DFT results

formula & space group & lab value & functional & result \\
\hline
Cs2Au2Se3 & C2/c & - & HSE06 & electronic permittivity 5.04; refractive index 2.25; birefringence 0.322; reflectance below the gap 0.147; electronic polarisability 31.7 Å³ per formula unit \\
rhombohedral yttrium oxychloride & - & - & r2SCAN and r2SCAN+rVV10 & electronic permittivity 3.38; ionic permittivity 4.16; refractive index 1.84; birefringence 0.102; reflectance below the gap 0.087; electronic polarisability 6.08 Å³ per formula unit \\
La$_2$Ti$_2$SiO$_9$ & C2/m & - & r2SCAN & electronic permittivity 4.54; ionic permittivity 27.3; refractive index 2.13; birefringence 0.135; reflectance below the gap 0.131; electronic polarisability 22.6 Å³ per formula unit \\
VO$_2$ (vanadium dioxide) & C2/c & VO2 (P21/c): electronic permittivity 9.7, refractive index 2.76 (at 3400 nm) & r2SCAN+U and HSE06 & electronic permittivity 5.55; ionic permittivity 24.5; refractive index 2.36; birefringence 0.090; reflectance below the gap 0.163; electronic polarisability 4.88 Å³ per formula unit \\
GaAlSe3 & Cmc21 & - & HSE06 & electronic permittivity 6.66; refractive index 2.58; birefringence 0.418; reflectance below the gap 0.195; electronic polarisability 17.8 Å³ per formula unit \\
AgBS2 & R3c & - & HSE06 & electronic permittivity 4.68; refractive index 2.16; birefringence 0.346; reflectance below the gap 0.135; electronic polarisability 11.2 Å³ per formula unit \\
SrAgScSe3 & P21/m & - & r2SCAN & electronic permittivity 7.24; ionic permittivity 10.3; refractive index 2.69; birefringence 0.243; reflectance below the gap 0.210; electronic polarisability 23.7 Å³ per formula unit \\
indium gallium sulfide (InGaS$_3$) & P6$_1$ & - & HSE06 & electronic permittivity 5.22; refractive index 2.29; birefringence 0.041; reflectance below the gap 0.153; electronic polarisability 16.7 Å³ per formula unit \\